Calculations on HfAuAl<sub>2</sub> [P4/mmm] with r²SCAN yield a reflectivity at 450 nm of 48 %, a reflectivity at 550 nm of 50 %, a reflectivity at 633 nm of 51 % and a reflectivity at 650 nm of 52 %.